DFT results

Compound; Space group; Method; Result
RbAg3Cl4; Pm-3m, cubic; LDA; "unit cell volume 177.1 Å³; number of atoms in the cell 8"
KYb2F7; Cmmm, orthorhombic; r2SCAN; "cell volume 325.6 Å³; number of atoms in the cell 20; volume per atom 16.28 Å³"
body-centered cubic titanium; -; r2SCAN; unit-cell volume (2 atoms) 34.45 Å³
Ga3PSb2; P3m1, trigonal; r2SCAN; "volume of the unit cell 155.4 Å³; number of atoms in the cell 6"